DFT results

fluorite CaF<sub>2</sub>
functional: G0W0+BSE
E<sub>b</sub>^exc of the direct-exciton ground state: 1.320 eV
lowest bright exciton energy: 9.753 eV
refractive index n at 589 nm with electron-hole interaction: 1.521
lab value: exciton binding energy = 1 eV (single crystal, from exciton peak to conduction band bottom, spectra accuracy about 0.6 eV, X-ray emission/quantum yield spectra), refractive index = 1.44 (fluorite, at 589 nm, colorless)

AuKS<sub>3</sub> (C2/c)
functional: r2SCAN+rVV10 shifted to the HSE06 gap
energy at which direct absorption first reaches 1 per micrometre: 2.90 eV
calculated absorption onset relative to the band gap: 0.17 eV
energy at which direct absorption first reaches 10 per micrometre: 3.18 eV
absorption coefficient at 589 nm from direct transitions: 0.00 per μm
theoretical maximum power conversion efficiency of a 0.5 μm thick solar cell from direct absorption: 5.5 %